DFT results

fluorite-type PtAl₂ (Fm3̄m) was studied in DFT (r2SCAN), where its mean linear thermal expansion coefficient at 300 K equals 7.965 10⁻⁶/K, its mean Grüneisen parameter at 300 K equals 1.544, its heat capacity at constant pressure at 300 K equals 69.54 J/(mol K) and its entropy at 298.15 K equals 87.06 J/(mol K).

zinc-blende SiGe (F-43m) (at 3 GPa) was studied in PET-OMAD-S (machine-learned potential), where its mean linear thermal expansion coefficient at 300 K equals 2.614 10⁻⁶/K, its mean Grüneisen parameter at 300 K equals 0.408, its heat capacity at constant pressure at 300 K equals 42.78 J/(mol K) and its entropy at 298.15 K equals 51.46 J/(mol K).